DFT results

HSE06 hybrid DFT predicts that monoclinic PdTeO3 (P21/m, #11) (+1% (001) biaxial strain) has a calculated smallest direct gap of 2.559 eV.

r2SCAN meta-GGA gives U3Ta2NbC6 (C2/m) a band centre from the Fermi level (filled shells, C 2p) of -3.32 eV.

r2SCAN+rVV10 predicts that orthorhombic IrBa3 (Cmmm, #65) has a mean Bader basin volume (Ba) of 50.0 Å³ and a mean Bader basin volume (Ir) of 45.0 Å³.

r2SCAN+rVV10 predicts that trigonal tribarium diantimonide (P-3m1, #164) (T = 300 K) has a frequency below which heat is carried (50%) of 30 cm-1 and a frequency below which heat is carried (90%) of 80 cm-1.

MACE-MPA-0 (machine-learned potential) gives BeCd3SeTe3 (Amm2) an elastic Debye temperature of 181.2 K.

HISS gives trigonal IrCdRbBr6 (P312, #149) a calculated band gap of 4.17 eV.

r2SCAN meta-GGA gives orthorhombic Rh4HfSi2 (Pnma, #62) a calculated band gap with spin-orbit coupling of 0.00 eV.

r2SCAN meta-GGA gives monoclinic Pd7Mg3Si4 (C2/m, #12) a mean Bader charge (Mg) of 1.64 e, a mean Bader charge (Pd) of -0.92 e and a mean Bader charge (Si) of 0.39 e.